DFT results

Calculations on PbBaCs2Br6 [P4/mmm, No. 123] with PBE+D3 yield a unit cell volume of 459.5 Å³, a number of atoms in the cell of 10 and a volume per atom of 45.95 Å³. With r2SCAN, we obtain for Pu3Pb [Pm-3m] a unit cell volume (4 atoms) of 111.7 Å³ and a volume per atom of 27.92 Å³. With optB86b-vdW, we obtain for CaHAs [Pnma, No. 62] a unit cell volume (12 atoms) of 223.9 Å³. With GFN1-xTB (tight binding), we obtain for Si2CGe [R3m] a unit cell volume (hexagonal axes) of 199.0 Å³ and a number of atoms in the cell of 12. Calculations on GaFe2O4 [P41, No. 76] with r²SCAN+U yield a unit cell volume (Z = 4) of 297.6 Å³. Calculations on AlN [F-43m] with WC yield a unit cell volume (Z = 4) of 84.47 Å³. With PBEsol, we obtain for NbTa2C3 [I4/mmm, No. 139] a unit cell volume (12 atoms) of 132.4 Å³. With PBEsol, we obtain for ZrSi [Cmcm, No. 63] a unit cell volume of 160.4 Å³ and a number of atoms in the cell of 8. With r²SCANh, we obtain for W12SnZn11O48 [C2, No. 5] a unit cell volume (144 atoms) of 1598 Å³. Calculations on Pd [Fm-3m, No. 225] with r2SCAN yield a unit cell volume of 59.94 Å³, a number of atoms in the cell of 4 and a volume per atom of 14.98 Å³. Calculations on ScAlO3 [P21/m] with r2SCAN yield a unit cell volume (Z = 2) of 118.4 Å³. Calculations on NiTlS [P21/c, No. 14] with r2SCAN yield a unit cell volume (Z = 4) of 257.6 Å³ and a volume per atom of 21.47 Å³. Calculations on Cr2Cs3Br3Cl6 [R3m, No. 160] with PBE yield a unit cell volume (hexagonal axes) of 1378 Å³, a number of formula units Z of 3 and a volume per atom of 32.82 Å³. Calculations on RbLiZnO2 [P3m1] with r2SCAN yield a unit cell volume of 67.34 Å³ and a number of formula units Z of 1. Calculations on 4H-SiC with PBEsol yield a unit cell volume (Z = 4) of 83.11 Å³. With r2SCAN, we obtain for ordered ZrTe0.5Se0.5 [Pmc21, No. 26] a unit cell volume of 183.4 Å³ and a number of atoms in the cell of 8. With r2SCAN, we obtain for Ni4La2LiGe3 [P-4m2, No. 115] a unit cell volume of 169.3 Å³ and a number of atoms in the cell of 10. Calculations on NbNaSiSb [P4/nmm, No. 129] with r²SCAN+rVV10 yield a unit cell volume (Z = 2) of 176.8 Å³. Calculations on NiTbGe2 [Cmcm, No. 63] with r2SCAN yield a unit cell volume of 281.4 Å³, a number of formula units Z of 4 and a volume per atom of 17.59 Å³. Calculations on BiP [P63mc, No. 186] with MACE-MPA-0 (machine-learned potential) yield a unit cell volume (4 atoms) of 125.4 Å³. With r2SCAN, we obtain for Sc6Zn2N [Fm-3m] a unit cell volume of 680.8 Å³, a number of atoms in the cell of 36 and a volume per atom of 18.91 Å³. With MACE-MPA-0 (machine-learned potential), we obtain for ordered Ba0.5Sr0.5TiO3 [P4/mmm, No. 123] a unit cell volume (10 atoms) of 126.8 Å³. With r2SCAN, we obtain for Au3Cu [I4/mmm, No. 139] a unit cell volume of 129.2 Å³ and a number of atoms in the cell of 8. With PBE, we obtain for ordered PbS0.5Te0.5 [Pm, No. 6] a unit cell volume of 132.9 Å³, a number of atoms in the cell of 4 and a volume per atom of 33.23 Å³.